Simulation summary

compound & symmetry & theory & layer ionisation energy [eV] & layer electron affinity [eV] & layer thickness between outermost nuclei [Å] & layer spacing in the crystal [Å] & shortest contact between layers [Å] \\
\hline
TiSnO3 & P21/m & r2SCAN+rVV10 & 6.07 & 3.21 & 4.75 & 5.73 & 2.75 \\